Calculated properties

Ca2AuGaO4 in P4/mmm / SevenNet-0 (machine-learned potential) / cell volume V 108.8 Å³ / number of formula units Z 1
LiTh2AlSi2 in Imm2 / DFT-r2SCAN / cell volume V (Z = 2) 258.5 Å³
tantalum arsenide TaAs in P6̄2m / DFT-r2SCAN / cell volume V 119.4 Å³ / number of atoms in the cell 6
Pt₇Pb intermetallic in Fm3̄m / EAM (force field) / cell volume V (32 atoms) 531.6 Å³
Y5CoSe4 in I4/m / DFT-r2SCAN / cell volume V (20 atoms) 485.0 Å³ / volume per atom 24.25 Å³
Ga₄NAsPSb in C2 / DFT-r2SCAN / cell volume V (Z = 2) 317.3 Å³
CuZn₅ intermetallic in R32 / optB88-vdW / cell volume V (hexagonal axes, 18 atoms) 243.8 Å³
PrZnGa₃ intermetallic in I4̄m2 / DFT-r2SCAN / cell volume V 193.5 Å³ / number of formula units Z 2